DFT results

* HgCsBSe3 (space group Cmcm): HSEsol cell volume (Z = 4) 822.5 Å³
* magnesium manganese hydride (Mg2MnH7) (space group P-42m): r²SCAN cell volume (Z = 2) 147.0 Å³
* iron iridium nitride (Fe3IrN) (space group Pm-3m): PET-OMat-S (machine-learned potential) cell volume (5 atoms) 56.87 Å³
* rubidium yttrium sulfide (RbYS2) (space group R-3m): r²SCAN cell volume (hexagonal axes) 328.8 Å³, number of atoms in the cell 12, volume per atom 27.40 Å³
* lanthanum iron rhodium oxide (La2FeRhO6) (space group R-3): GGA-PBEsol cell volume (hexagonal axes) 358.5 Å³, number of atoms in the cell 30
* intermetallic Ta8ZrNb (space group P-1): HSE cell volume (10 atoms) 185.2 Å³
* magnesium ytterbium tungsten oxide (Mg2YbWO6) (space group R3): r²SCAN cell volume (hexagonal axes, Z = 3) 331.4 Å³, volume per atom 11.05 Å³
* bismuth indium fluoride (BiInF6) (space group R-3): PET-MAD-S 1.6 (machine-learned potential) cell volume (hexagonal axes, 24 atoms) 391.3 Å³
* intermetallic Cu2Au (space group Immm): PET-OMat-S (machine-learned potential) cell volume 83.49 Å³, number of formula units Z 2
* Cd3Hg3SSe5 (space group P3m1): MACE-MPA-0+D3(BJ) (machine-learned potential) cell volume 344.2 Å³, number of formula units Z 1
* scandium indium aluminum nitride (Sc2InAlN4) (space group P4/mmm): GGA-PBE cell volume 90.17 Å³, number of atoms in the cell 8
* intermetallic BaMgSn (space group P4/nmm): r2SCANh cell volume (6 atoms) 199.2 Å³
* intermetallic Nb2MoPt (space group P4/mmm): PET-MAD-S 1.6 (machine-learned potential) cell volume 66.79 Å³, number of formula units Z 1, volume per atom 16.70 Å³
* TiHf3C2N2 (space group P-6m2): r2SCAN+rVV10 cell volume 91.90 Å³, number of formula units Z 1
* GeSi3O8 (space group C2): GGA-PBEsol cell volume (24 atoms) 354.6 Å³
* VSe2H (space group R3m): MACE-MPA-0+D3(BJ) (machine-learned potential) cell volume (hexagonal axes) 184.4 Å³, number of formula units Z 3, volume per atom 15.37 Å³
* Cs2PdI6 (space group I4/mmm): r2SCAN+rVV10 cell volume (Z = 2) 724.3 Å³
* lithium zinc aluminum antimonide (Li2Zn2AlSb) (space group R3m): DFT-LDA cell volume (hexagonal axes, 18 atoms) 314.6 Å³, volume per atom 17.48 Å³
* scandium aluminum oxide (Sc3AlO6) (space group R-3): r2SCANh cell volume (hexagonal axes, 60 atoms) 655.2 Å³
* delta-MoN (space group P63mc): PBE+D3(BJ) cell volume 158.3 Å³, number of formula units Z 8
* Sn4PbS3Te2 (space group R3m): GGA-PBE cell volume (hexagonal axes) 856.1 Å³, number of atoms in the cell 30
* HfAu2Zn (space group P4/mmm): GGA-PBEsol cell volume 67.92 Å³, number of formula units Z 1, volume per atom 16.98 Å³
* lithium tantalum niobium oxide (Li2TaNbO6) (space group R3): GGA-PBE cell volume (hexagonal axes) 325.5 Å³, number of atoms in the cell 30
* titanium phosphide (Ti8P9) (space group P6_3/mmc): r²SCAN cell volume 538.6 Å³, number of formula units Z 2, volume per atom 15.84 Å³
* rhombohedral Bi2Se3 (space group R-3m): r2SCAN+rVV10 cell volume (hexagonal axes, 15 atoms) 436.4 Å³
* intermetallic Mg3Cd2 (space group C2/m): GGA-PBEsol (remark: doubtful: it relaxed to a cell whose proportions differ from the given one's by over 8%) cell volume (10 atoms) 221.5 Å³, volume per atom 22.15 Å³
* calcium yttrium manganese oxide (Ca2YMn3O9) (space group Pnma): r2SCAN+U cell volume (60 atoms) 639.6 Å³
* lanthanum ruthenium silicide (LaRu2Si2) (space group I4/mmm): LDA+U cell volume (10 atoms) 170.3 Å³, volume per atom 17.03 Å³
* Na2Pb2O3 (space group I213): HSE cell volume (Z = 4) 494.5 Å³
* potassium silver sulfide (KAgS) (space group P4/nmm): r²SCAN cell volume 141.6 Å³, number of atoms in the cell 6, volume per atom 23.60 Å³
* tin vanadium sulfide (SnV3S6) (space group P6_322): r²SCAN cell volume (Z = 2) 389.8 Å³, volume per atom 19.49 Å³
* Cs2CO3 (space group P2_1/c): HSE cell volume 525.1 Å³, number of formula units Z 4